DFT results

r²SCAN gives NbNi3Au2 (space group Cmmm) a Drude plasma frequency of 3.28 eV, an RMS Fermi velocity of 3.09 ×10⁵ m/s, a product of resistivity and mean free path of 17.8 ×10⁻¹⁶ Ω m², an ωp,min of 2.63 eV, a maximum plasma frequency of 3.69 eV and a ρλ product along the best axis of 10.3 ×10⁻¹⁶ Ω m².
vdW-DF3-opt1 predicts that LaAlCN2O2 (space group P3m1, No. 156) has a computed band gap Eg of 2.7 eV.
r²SCAN gives Ba6Si (space group P-62m, No. 189) a formation energy per atom of -0.1 eV atom⁻¹.
r²SCAN predicts that SrCaMg2Ag4 (space group R-3m, No. 166) has a shortest Mg–Ag distance of 2.79 Å, a shortest Ca–Ag distance of 3.00 Å and a shortest Sr–Ag distance of 3.24 Å.
r2SCAN+rVV10 predicts that Ba2Sc2Sb2P (space group I4/mmm) has a mean net atomic charge of Ba from Bader analysis of 1.22 e, a mean net atomic charge of Sc from Bader analysis of 1.58 e, a mean net atomic charge of Sb from Bader analysis of -1.83 e and a mean net atomic charge of P from Bader analysis of -1.95 e.
r2SCAN + spin-orbit coupling gives Y6NiI10 (space group P-1, No. 2) a valence-band spin splitting Δv of 0.00 meV, a valence-band spin-splitting constant of 0.00 eV Å, a CB spin splitting of 0.00 meV and a spin-splitting coefficient α for conduction electrons of 0.00 eV Å.
r2SCAN+U predicts that Ag2PdCr2O6 (space group C2/m, No. 12) has a spacing between the uppermost valence band and the next one of like spin of 0.26 eV.
r2SCAN+rVV10 predicts that Pb(H2SO4)(HSO4)2 (space group P-1) has a formation energy per atom of -1.4 eV atom⁻¹.